{"compound": "La4Co3O10", "space_group": "No. 42", "method": "r2SCAN+U", "unit cell volume (68 atoms) [Å³]": 831.6}
{"compound": "K2Na3B3", "space_group": "No. 139", "method": "DFT (r2SCAN)", "unit cell volume [Å³]": 1085, "number of atoms in the cell": 32}
{"compound": "La2NiCoO6", "space_group": "No. 148", "method": "r2SCAN+U", "cell volume V (hexagonal axes) [Å³]": 343.5, "number of atoms in the cell": 30}
{"compound": "Sc2TaMoC4", "space_group": "No. 166", "method": "DFT (r2SCAN)", "unit-cell volume (hexagonal axes, 24 atoms) [Å³]": 273.4}
{"compound": "RbScS2", "space_group": "No. 194", "method": "SCAN", "cell volume (8 atoms) [Å³]": 193.6}
{"compound": "Cs5AuTe2", "space_group": "No. 15", "method": "DFT-PBE", "unit cell volume [Å³]": 2076, "number of formula units Z": 4}
{"compound": "Cr2AlC MAX phase", "space_group": "No. 194", "method": "AM05", "unit cell volume (Z = 2) [Å³]": 86.00, "volume per atom [Å³]": 10.75}
{"compound": "BaPd2Sb2", "space_group": "No. 139", "method": "DFT-PBEsol", "volume of the unit cell (Z = 2) [Å³]": 241.4}
{"compound": "ScInW2N6", "space_group": "No. 6", "method": "HSEsol", "cell volume V (10 atoms) [Å³]": 137.9}
{"compound": "Sc7Co2S2", "space_group": "No. 44", "method": "PET-OMat-S (machine-learned potential)", "unit cell volume [Å³]": 408.6, "number of formula units Z": 2}
{"compound": "Mg2Sn3", "space_group": "R-3m", "method": "DFT-PBEsol", "conventional cell volume (hexagonal axes) [Å³]": 364.4, "number of formula units Z": 3}
{"compound": "Ta2Ru2CN", "space_group": "Pm", "method": "vdW-DF2", "unit cell volume [Å³]": 82.83, "number of formula units Z": 1}